{"compound": "AlGaN (Al fraction 0.6875)/AlGaN (Al fraction 0.875) heterojunction, pseudomorphic on AlN(0001)", "method": "HSE06 with spin–orbit coupling", "remark": "this method failed a lab check: barrier for holes", "hole barrier from the first layer into the second [eV]": 0.222}
{"compound": "AlAs/In0.1875Al0.8125As0.1875P0.8125 on GaAs(001)", "method": "HSE06 with spin–orbit coupling", "hole barrier from the first layer into the second [eV]": 0.238, "calculated first layer's gap [eV]": 1.971, "calculated second layer's gap [eV]": 1.992}
{"compound": "ZnO/Mg0.125Cd0.25Zn0.625O on ZnO(0001)", "method": "HSE06 with spin–orbit coupling", "remark": "this method failed a lab check: barrier for holes", "hole barrier from the first layer into the second [eV]": -0.0254}
{"compound": "AlGaN (Al fraction 0.5625)/AlGaN (Al fraction 0.375) heterojunction, pseudomorphic on GaN(0001)", "method": "HSE06 with spin–orbit coupling", "remark": "this method failed a lab check: barrier for holes", "hole barrier from the first layer into the second [eV]": -0.127}
{"compound": "AlPSb (Sb fraction 0.3125)/InAlP (In fraction 0.4375) heterojunction, pseudomorphic on GaAs(001)", "method": "HSE06 with spin–orbit coupling", "hole barrier from the first layer into the second [eV]": 0.674, "calculated first layer's gap [eV]": 1.424, "calculated second layer's gap [eV]": 2.177}
{"compound": "AlGaN (Al fraction 0.375)/AlGaN (Al fraction 0.625) heterojunction, pseudomorphic on GaN(0001)", "method": "HSE06 with spin–orbit coupling", "remark": "this method failed a lab check: barrier for holes", "hole barrier from the first layer into the second [eV]": 0.120}
{"compound": "Mg0.1875Zn0.8125O/Cd0.25Zn0.75O on Cd0.25Zn0.75O(0001)", "method": "HSE06 with spin–orbit coupling", "remark": "this method failed a lab check: barrier for holes", "hole barrier from the first layer into the second [eV]": -0.245}
{"compound": "Ge/Zn0.1875Mg0.8125S0.9375Te0.0625 heterojunction, pseudomorphic on GaAs(110)", "method": "HSE06 with spin–orbit coupling", "hole barrier from the first layer into the second [eV]": 2.423, "calculated first layer's gap [eV]": 0.711, "calculated second layer's gap [eV]": 3.458}
{"compound": "Y0.5Bi0.5Al0.75Sc0.25O3/YSc0.25In0.75O3 heterojunction, pseudomorphic on SrTiO3(001)", "method": "a dielectric-dependent hybrid with spin–orbit coupling", "hole barrier from the first layer into the second [eV]": 0.695, "calculated first layer's gap [eV]": 4.109, "calculated second layer's gap [eV]": 5.513}
{"compound": "NaTaO3/KTa0.75Nb0.25O3 heterojunction, pseudomorphic on Ba0.5Sr0.5TiO3(001)", "method": "a dielectric-dependent hybrid with spin–orbit coupling", "hole barrier from the first layer into the second [eV]": -0.069, "calculated first layer's gap [eV]": 4.221, "calculated second layer's gap [eV]": 3.500}
{"compound": "K0.5Na0.5Ta0.75Nb0.25O3/AgTaO3 heterojunction, pseudomorphic on SrTiO3(001)", "method": "a dielectric-dependent hybrid with spin–orbit coupling", "hole barrier from the first layer into the second [eV]": -0.739, "calculated first layer's gap [eV]": 3.71, "calculated second layer's gap [eV]": 3.28}
{"compound": "SrZr0.25Hf0.75O3/LaScO3 heterojunction, pseudomorphic on SrZrO3(001)", "method": "a dielectric-dependent hybrid with spin–orbit coupling", "hole barrier from the first layer into the second [eV]": -0.504, "calculated first layer's gap [eV]": 6.261, "calculated second layer's gap [eV]": 6.090}